First-principles data

formula  symmetry  theory  resistivity temperature coefficient α at 300 K [% per K]  volume resistivity at 77 K [micro-ohm cm]  300 K resistivity of a 8 nm line along the most conductive of the three axes [micro-ohm cm]  current-weighted average electron MFP ⟨ℓ⟩ at 300 K [nm]  Drude scattering time τ at 300 K [fs]  electronic heat conductivity λe at 300 K by the Wiedemann–Franz–Lorenz law [W/mK]
YNiIn₂  Cmcm, No. 63  r2SCAN meta-GGA  0.35  4.2  29  9.4  15  32
CuAu-type NaBi  -  PBEsol + SOC  0.34  5.1  22  8.6  7.2  33
Y₃Ru₄Si₁₂  Cmce, No. 64  GGA-PBEsol  0.39  14  170  4.1  11  5.9
Y₃SnC  Pm3̄m, No. 221  PBEsol + SOC  0.38  4.2  62  8.2  18  26
Ni₃Sn₄  R3̄m, No. 166  PBEsol + SOC  0.36  1.2  16  16  19  100
Zr₂Cu  I4/mmm, No. 139  r2SCAN meta-GGA  0.35  6.8  49  5.7  9.7  21
C11b WSi₂  -  r2SCAN meta-GGA  0.41  0.98  24  51  64  71
Sr2CuO4  I4/mmm  r2SCAN meta-GGA  0.49  1.1  25  8.4  13  23